Task: estimate the r2SCAN+rVV10 result for LaPt3 in Pm-3m, #221.
Answer: volume of the unit cell (Z = 1) 73.72 Å³

Q: What does rev-vdW-DF2 give for ZnTe in R-3m, #166?
A: The volume of the unit cell (hexagonal axes, Z = 6) is 337.8 Å³.

Task: estimate the HSE12s result for Ta2V3Cr in R-3m, #166.
Answer: volume of the unit cell (hexagonal axes) 259.5 Å³ and number of formula units Z 3

Task: estimate the GFN1-xTB (tight binding) result for TiO2 in P3121, #152.
Answer: volume of the unit cell 153.2 Å³ and number of atoms in the cell 9

Q: What does r2SCAN give for LaAu2InSi in I4mm, #107?
A: The volume of the unit cell (10 atoms) is 219.1 Å³.

Q: What does r2SCAN+rVV10 give for BaCuAmSe3 in Cmcm, #63?
A: The volume of the unit cell is 629.8 Å³ and the number of formula units Z is 4.

Q: What does PBE give for ScSn3Si4 in Pm-3m, #221?
A: The volume of the unit cell is 178.5 Å³ and the number of atoms in the cell is 8.

Task: estimate the PBEsol result for Zn6SSe2Te3 in Pmm2, #25.
Answer: volume of the unit cell 293.7 Å³, number of atoms in the cell 12 and volume per atom 24.48 Å³

Q: What does PBE give for FePb2TaO6 in Fm-3m, #225 (remark: not the ground state)?
A: The volume of the unit cell is 526.9 Å³ and the number of atoms in the cell is 40.

Q: What does PBEsol give for LiMgPtAs in F-43m, #216?
A: The volume of the unit cell is 242.0 Å³ and the number of atoms in the cell is 16.

Q: What does r2SCAN give for EuNi2 in Fd-3m, #227?
A: The volume of the unit cell is 375.6 Å³, the number of atoms in the cell is 24 and the volume per atom is 15.65 Å³.

Q: What does r2SCAN give for Cs2ZrSb2 in Ibam, #72?
A: The volume of the unit cell (Z = 4) is 962.8 Å³.

Q: What does HISS give for Ag3AuSn2 in P-3m1?
A: The volume of the unit cell is 120.7 Å³, the number of formula units Z is 1 and the volume per atom is 20.11 Å³.

Task: estimate the r2SCAN result for Co2Pd3Pt3 in Fmmm, #69.
Answer: volume of the unit cell (32 atoms) 459.1 Å³

Q: What does GFN1-xTB (tight binding) give for Ga3AlAs4 in Fmm2, #42?
A: The volume of the unit cell is 748.6 Å³, the number of formula units Z is 4 and the volume per atom is 23.39 Å³.

Q: What does r2SCAN give for CrNb9O7 in P4/mmm, #123?
A: The volume of the unit cell is 222.9 Å³ and the number of atoms in the cell is 17.